When Lu2VO5 (C2/m, monoclinic) is calculated with r2SCAN, the cell volume V (32 atoms) is 389.1 Å³ and the volume per atom is 12.16 Å³. When Ti3NbC2N2 (R-3m) is calculated with optPBE-vdW, the cell volume V (hexagonal axes) is 246.6 Å³ and the number of atoms in the cell is 24. When Zr2CrTi2Mn (Cmcm, orthorhombic) is calculated with HSE06 (remark: doubtful: it relaxed to a cell whose proportions differ from the given one's by over 8%), the cell volume V is 402.7 Å³, the number of atoms in the cell is 24 and the volume per atom is 16.78 Å³. We ran PBE on KRh2As2 (I4/mmm) and found that its cell volume V is 219.7 Å³ and its number of atoms in the cell is 10. When MoFe2B4 (Immm, orthorhombic) is calculated with PET-OMat-S (machine-learned potential), the cell volume V is 116.1 Å³ and the number of formula units Z is 2. When Ba2ZnSe3 (Pnma, orthorhombic) is calculated with r2SCAN+rVV10, the cell volume V (24 atoms) is 707.3 Å³ and the volume per atom is 29.47 Å³. We ran r2SCANh on Li2Mg3Si2 (R3m) and found that its cell volume V (hexagonal axes, Z = 3) is 382.8 Å³ and its volume per atom is 18.23 Å³. We ran r2SCAN on PdGa2O5 (C2/m, monoclinic) and found that its cell volume V (32 atoms) is 361.0 Å³ and its volume per atom is 11.28 Å³. When TlGe2Te3 (P-31m, trigonal) is calculated with r2SCAN+rVV10, the cell volume V (12 atoms) is 399.5 Å³. We ran PBEsol on In (Pm-3m, cubic) and found that its cell volume V (1 atom) is 27.02 Å³. We ran rev-vdW-DF2 on AuPb4P2 (C2/m, monoclinic) and found that its cell volume V is 412.8 Å³ and its number of formula units Z is 2. When Ti2SiMoC4 (P3m1, trigonal) is calculated with HSE06, the cell volume V is 97.14 Å³ and the number of atoms in the cell is 8. We ran PET-MAD-S 1.6 (machine-learned potential) on LaGaSi2 (P-3m1, trigonal) and found that its cell volume V is 173.8 Å³ and its number of atoms in the cell is 8. When Fe2PtPd (Pmmm, orthorhombic) is calculated with PBE, the cell volume V is 55.65 Å³ and the number of formula units Z is 1. When AlB2 (P6/mmm, hexagonal) is calculated with MACE-MPA-0 (machine-learned potential), the cell volume V (3 atoms) is 25.19 Å³. When Mg4Pt4ZnIn3 (P-43m, cubic) is calculated with r2SCAN, the cell volume V (Z = 1) is 245.1 Å³. We ran r2SCAN on Au2CaSnSe2Te2 (C2, monoclinic) (remark: doubtful: the cells may differ in a second way, such as a distortion that only some of them made, so their differences needn't come from the stated change) and found that its cell volume V (16 atoms) is 509.2 Å³. We ran PBEsol on Ga5AlN2Sb4 (P3m1, trigonal) and found that its cell volume V is 271.1 Å³ and its number of formula units Z is 1. We ran rVV10 on InSnCrF6 (P3, trigonal) and found that its cell volume V is 144.3 Å³ and its number of atoms in the cell is 9. We ran PET-MAD-S 1.6+D3(BJ) (machine-learned potential) on In2AlSb3 (P3m1, trigonal) and found that its cell volume V (12 atoms) is 390.4 Å³. When Cd7HgS7Se (R3m) is calculated with Stillinger-Weber (force field), the cell volume V (hexagonal axes) is 1211 Å³ and the number of formula units Z is 3. When GaTaW8Se3S15 (P-3m1, trigonal) is calculated with r2SCAN+rVV10, the cell volume V (56 atoms) is 1137 Å³. When TiW2CrN4 (P3m1) is calculated with PBEsol, the cell volume V is 150.9 Å³ and the number of formula units Z is 2. When GeSb2S4 (I-4m2, tetragonal) is calculated with SevenNet-0 (machine-learned potential), the cell volume V (Z = 2) is 335.6 Å³ and the volume per atom is 23.97 Å³. We ran r2SCAN on SiO2 (Cc, monoclinic) and found that its cell volume V is 359.8 Å³ and its number of formula units Z is 8. When Zr3Al (Pm-3m) is calculated with MS2, the cell volume V (Z = 1) is 82.96 Å³. When RuSF2 (P21/c) is calculated with r2SCAN+rVV10, the cell volume V (Z = 20) is 1095 Å³. We ran HSEsol on HfIBr2 (Pm) and found that its cell volume V (8 atoms) is 284.2 Å³. When La3Ni8P8 (P4/mmm, tetragonal) is calculated with r2SCAN, the cell volume V is 304.9 Å³ and the number of atoms in the cell is 19. We ran r2SCAN on TaNbW (I4mm) and found that its cell volume V is 103.4 Å³, its number of formula units Z is 2 and its volume per atom is 17.23 Å³. When Ti8MoWRh6 (I4/mmm, tetragonal) is calculated with r2SCAN, the cell volume V is 481.2 Å³ and the number of formula units Z is 2. We ran r2SCAN on CoIr4 (I4/m) and found that its cell volume V is 136.5 Å³, its number of formula units Z is 2 and its volume per atom is 13.65 Å³.